First-principles data

r2SCAN meta-GGA predicts that ZrNiIrSn [F-43m] has a colour parameter L* of 73, a color coordinate a* of 3, a b* of 3 and a metric chroma C*ab of 4.
r2SCAN meta-GGA gives Mg3PtAg2 [P-3m1] a colour parameter L* of 88, a color coordinate a* of 1, a b* of 2 and a metric chroma C*ab of 2.